PdAs2 (C2/c) (at 300 K) was studied in r²SCAN, where its median vg of heat-carrying phonons along the direction of lowest κ equals 1.5 km s⁻¹ and its median lifetime of the phonons responsible for heat conduction along the hardest heat-flow direction equals 98 ps.